DFT results

With r2SCAN, we obtain for K2Np(BO3)2 (R-3m) a conventional cell volume (hexagonal axes) of 464.6 Å³, a number of formula units Z of 3 and a volume per atom of 14.08 Å³.
With PET-MAD-S 1.6 (machine-learned potential), we obtain for Ge2Sb2Te5 (P1) a cell volume V (Z = 1) of 287.9 Å³.
Calculations on GaLiO₂ (P4/mmm) with MACE-MPA-0 (machine-learned potential) yield a volume of the unit cell (4 atoms) of 34.68 Å³.
With SOGGA, we obtain for PbSn₆GeSi₄ (C222) a unit cell volume (Z = 2) of 682.7 Å³ and a volume per atom of 28.45 Å³.
Calculations on FeZrSi (Pnma) with r2SCAN yield a cell volume V (Z = 4) of 184.9 Å³ and a volume per atom of 15.41 Å³.
Calculations on K4H4TeSSe2 (Cm) with HSE06 yield a unit cell volume of 655.7 Å³, a number of formula units Z of 2 and a volume per atom of 27.32 Å³.
With r2SCAN, we obtain for IrYGe (Pnma) a unit cell volume of 224.0 Å³ and a number of atoms in the cell of 12.
With PBEsol, we obtain for Zr5VC6 (P-3m1) a cell volume of 144.4 Å³, a number of atoms in the cell of 12 and a volume per atom of 12.03 Å³.
With r2SCAN+rVV10, we obtain for LaAg3SnO5 (P2) a unit-cell volume (80 atoms) of 1226 Å³.
With PET-OMat-S (machine-learned potential), we obtain for Ni3Fe4Cu (Cmmm) a conventional cell volume of 181.5 Å³ and a number of atoms in the cell of 16.
Calculations on CdSbP (I2₁2₁2₁) with LDA yield a unit cell volume (12 atoms) of 294.1 Å³.
With PET-OMAD-S (machine-learned potential), we obtain for diamond-cubic Ge (Fd-3m) a unit cell volume of 182.4 Å³ and a number of atoms in the cell of 8.
With HSE06, we obtain for Zn₂Hg₂MgS₅ (Imm2) a conventional cell volume of 455.7 Å³ and a number of formula units Z of 2.
With HSE06, we obtain for In₂Cu₂SeS₃ (C2) a unit cell volume of 357.3 Å³, a number of formula units Z of 2 and a volume per atom of 22.33 Å³.
With SevenNet-0 (machine-learned potential), we obtain for CuBa₂Se₃ (P6̄) a cell volume of 239.0 Å³ and a number of formula units Z of 1.
Calculations on ZnFe₈Nb₃ (R3m) with r2SCAN yield a unit-cell volume (hexagonal axes, Z = 3) of 481.7 Å³ and a volume per atom of 13.38 Å³.
Calculations on W₃Ta (Immm) with r2SCAN yield a unit-cell volume (Z = 2) of 130.6 Å³ and a volume per atom of 16.32 Å³.
Calculations on AgBC₄P₄ (P4̄3m) with r2SCAN yield a unit cell volume (Z = 1) of 273.7 Å³.
With r2SCAN, we obtain for AuMoN (P-31m) a unit cell volume (72 atoms) of 930.2 Å³ and a volume per atom of 12.92 Å³.
With BEEF-vdW, we obtain for GaSc₂P (Cmcm) a conventional cell volume (16 atoms) of 313.0 Å³.
With r2SCAN+rVV10, we obtain for In₂PtTe₅ (C2/m) a cell volume of 1400 Å³, a number of formula units Z of 6 and a volume per atom of 29.16 Å³.
Calculations on Al₂Cu₂Pd₂TiMg (P4̄m2) with r2SCAN yield a unit cell volume of 115.1 Å³, a number of formula units Z of 1 and a volume per atom of 14.39 Å³.
Calculations on Ru₂SrGe₂ (I4/mmm) with LDA yield a cell volume of 184.1 Å³ and a number of atoms in the cell of 10.
With rVV10, we obtain for GaSBr (Pmmn) a conventional cell volume (6 atoms) of 141.8 Å³.
With r2SCAN+rVV10, we obtain for GaKF₃ (P3̄m1) a conventional cell volume (Z = 2) of 190.1 Å³ and a volume per atom of 19.01 Å³.
With PET-OMat-S (machine-learned potential), we obtain for CoLaGe₃ (I4mm) a volume of the unit cell (Z = 2) of 189.5 Å³.
With r2SCAN+rVV10, we obtain for K2HgO2 (I4/mmm) a unit cell volume (10 atoms) of 206.5 Å³ and a volume per atom of 20.65 Å³.
With PET-OMat-S (machine-learned potential), we obtain for NiCo₂Mn (Pmm2) a cell volume V of 44.18 Å³ and a number of atoms in the cell of 4.
With PBE, we obtain for LaGdO2Se (P3m1) a volume of the unit cell of 97.91 Å³ and a number of formula units Z of 1.
With PET-OMat-S (machine-learned potential), we obtain for ZnYSi (P6̄2m) a unit-cell volume (9 atoms) of 173.6 Å³.
Calculations on CaBa₂S₃ (Immm) with r2SCAN yield a cell volume V of 357.7 Å³, a number of atoms in the cell of 12 and a volume per atom of 29.81 Å³.
With r2SCAN, we obtain for Fe2Pt7 (P-31m) a unit cell volume of 133.1 Å³ and a number of formula units Z of 1.